Calculated properties

crystal; space group; functional; inverse range of the screening [Å⁻¹]
Pb2MgF6; C2/c, No. 15; a fit to the RPA's screening (on r²SCAN's bands); 1.33
monazite-type CaSO4; P21/c, No. 14; a fit to the RPA's screening (on r²SCAN's bands); 1.48
CsAgH2; I4/mcm; a fit to the RPA's screening (on r²SCAN's bands); 1.15
Na3Ga5S6; C2/m, No. 12; a fit to the RPA's screening (on r²SCAN's bands); 1.20